{"formula": "Ba2Au6ZnSn", "sg": "C2/m", "xc": "r2SCAN", "intraband plasma frequency [eV]": 3.33, "root-mean-square Fermi velocity [×10⁵ m/s]": 5.96, "product of resistivity and mean free path [×10⁻¹⁶ Ω m²]": 27.9, "min. plasma freq. [eV]": 2.38, "maximum plasma frequency [eV]": 3.89, "resistivity–mean free path product along the best axis [×10⁻¹⁶ Ω m²]": 21.2}
{"formula": "MnAl2", "sg": "Cmcm", "xc": "r2SCAN", "intraband plasma frequency [eV]": 3.45, "root-mean-square Fermi velocity [×10⁵ m/s]": 4.13, "product of resistivity and mean free path [×10⁻¹⁶ Ω m²]": 18.4, "min. plasma freq. [eV]": 2.16, "maximum plasma frequency [eV]": 4.18, "resistivity–mean free path product along the best axis [×10⁻¹⁶ Ω m²]": 13.6}
{"formula": "MgRuSb", "sg": "Pnma", "xc": "r2SCAN", "intraband plasma frequency [eV]": 2.99, "root-mean-square Fermi velocity [×10⁵ m/s]": 3.61, "product of resistivity and mean free path [×10⁻¹⁶ Ω m²]": 21.5, "min. plasma freq. [eV]": 2.28, "maximum plasma frequency [eV]": 4.03, "resistivity–mean free path product along the best axis [×10⁻¹⁶ Ω m²]": 12.2}
{"formula": "LaY3Te4", "sg": "Cmmm", "xc": "r2SCAN+rVV10", "intraband plasma frequency [eV]": 5.20, "root-mean-square Fermi velocity [×10⁵ m/s]": 7.21, "product of resistivity and mean free path [×10⁻¹⁶ Ω m²]": 13.7, "min. plasma freq. [eV]": 5.16, "maximum plasma frequency [eV]": 5.23, "resistivity–mean free path product along the best axis [×10⁻¹⁶ Ω m²]": 13.5}
{"formula": "Pd7SnTe2", "sg": "I4/mmm", "xc": "r2SCAN", "intraband plasma frequency [eV]": 4.30, "root-mean-square Fermi velocity [×10⁵ m/s]": 5.35, "product of resistivity and mean free path [×10⁻¹⁶ Ω m²]": 14.9, "min. plasma freq. [eV]": 3.54, "maximum plasma frequency [eV]": 4.63, "resistivity–mean free path product along the best axis [×10⁻¹⁶ Ω m²]": 12.4}
{"formula": "Ti3Al", "sg": "I4/mmm", "xc": "r2SCAN", "intraband plasma frequency [eV]": 2.30, "root-mean-square Fermi velocity [×10⁵ m/s]": 2.15, "product of resistivity and mean free path [×10⁻¹⁶ Ω m²]": 23.0, "min. plasma freq. [eV]": 1.53, "maximum plasma frequency [eV]": 2.60, "resistivity–mean free path product along the best axis [×10⁻¹⁶ Ω m²]": 19.2}
{"formula": "Bi3TeS2", "sg": "P-3m1", "xc": "r2SCAN+rVV10", "intraband plasma frequency [eV]": 0.34, "root-mean-square Fermi velocity [×10⁵ m/s]": 1.80, "product of resistivity and mean free path [×10⁻¹⁶ Ω m²]": 910, "min. plasma freq. [eV]": 0.07, "maximum plasma frequency [eV]": 0.41, "resistivity–mean free path product along the best axis [×10⁻¹⁶ Ω m²]": 617}
{"formula": "Zr6Ru5Zn", "sg": "Immm", "xc": "r2SCAN", "intraband plasma frequency [eV]": 3.17, "root-mean-square Fermi velocity [×10⁵ m/s]": 4.39, "product of resistivity and mean free path [×10⁻¹⁶ Ω m²]": 23.9, "min. plasma freq. [eV]": 2.98, "maximum plasma frequency [eV]": 3.45, "resistivity–mean free path product along the best axis [×10⁻¹⁶ Ω m²]": 20.6}
{"formula": "Zr6SnBi", "sg": "Amm2", "xc": "r2SCAN", "intraband plasma frequency [eV]": 2.88, "root-mean-square Fermi velocity [×10⁵ m/s]": 3.32, "product of resistivity and mean free path [×10⁻¹⁶ Ω m²]": 20.7, "min. plasma freq. [eV]": 2.33, "maximum plasma frequency [eV]": 3.19, "resistivity–mean free path product along the best axis [×10⁻¹⁶ Ω m²]": 18.1}
{"formula": "Fe2NiPdN", "sg": "P4/mmm", "xc": "r2SCAN", "intraband plasma frequency [eV]": 3.38, "root-mean-square Fermi velocity [×10⁵ m/s]": 2.81, "product of resistivity and mean free path [×10⁻¹⁶ Ω m²]": 13.9, "min. plasma freq. [eV]": 3.19, "maximum plasma frequency [eV]": 3.75, "resistivity–mean free path product along the best axis [×10⁻¹⁶ Ω m²]": 10.6}
{"formula": "Ba6Te3SI2", "sg": "C2/m", "xc": "r2SCAN+rVV10", "intraband plasma frequency [eV]": 2.94, "root-mean-square Fermi velocity [×10⁵ m/s]": 6.19, "product of resistivity and mean free path [×10⁻¹⁶ Ω m²]": 36.2, "min. plasma freq. [eV]": 2.73, "maximum plasma frequency [eV]": 3.06, "resistivity–mean free path product along the best axis [×10⁻¹⁶ Ω m²]": 33.6}
{"formula": "MoPt6Cu", "sg": "P4/mmm", "xc": "r2SCAN", "intraband plasma frequency [eV]": 3.60, "root-mean-square Fermi velocity [×10⁵ m/s]": 3.13, "product of resistivity and mean free path [×10⁻¹⁶ Ω m²]": 13.0, "min. plasma freq. [eV]": 2.41, "maximum plasma frequency [eV]": 4.07, "resistivity–mean free path product along the best axis [×10⁻¹⁶ Ω m²]": 10.3}
{"formula": "CaIrGaSn", "sg": "Cmc21", "xc": "r2SCAN", "intraband plasma frequency [eV]": 4.44, "root-mean-square Fermi velocity [×10⁵ m/s]": 6.25, "product of resistivity and mean free path [×10⁻¹⁶ Ω m²]": 16.1, "min. plasma freq. [eV]": 3.32, "maximum plasma frequency [eV]": 5.18, "resistivity–mean free path product along the best axis [×10⁻¹⁶ Ω m²]": 12.0}
{"formula": "HfNbZn2", "sg": "P4/mmm", "xc": "r2SCAN", "intraband plasma frequency [eV]": 4.81, "root-mean-square Fermi velocity [×10⁵ m/s]": 5.38, "product of resistivity and mean free path [×10⁻¹⁶ Ω m²]": 12.1, "min. plasma freq. [eV]": 3.68, "maximum plasma frequency [eV]": 5.29, "resistivity–mean free path product along the best axis [×10⁻¹⁶ Ω m²]": 9.80}
{"formula": "HoPt2Si", "sg": "Pnma", "xc": "r2SCAN", "intraband plasma frequency [eV]": 2.93, "root-mean-square Fermi velocity [×10⁵ m/s]": 3.94, "product of resistivity and mean free path [×10⁻¹⁶ Ω m²]": 24.1, "min. plasma freq. [eV]": 2.37, "maximum plasma frequency [eV]": 3.23, "resistivity–mean free path product along the best axis [×10⁻¹⁶ Ω m²]": 20.6}
{"formula": "Mg2NiCuGe2", "sg": "Ibam", "xc": "r2SCAN", "intraband plasma frequency [eV]": 5.31, "root-mean-square Fermi velocity [×10⁵ m/s]": 6.51, "product of resistivity and mean free path [×10⁻¹⁶ Ω m²]": 11.8, "min. plasma freq. [eV]": 4.70, "maximum plasma frequency [eV]": 5.62, "resistivity–mean free path product along the best axis [×10⁻¹⁶ Ω m²]": 10.2}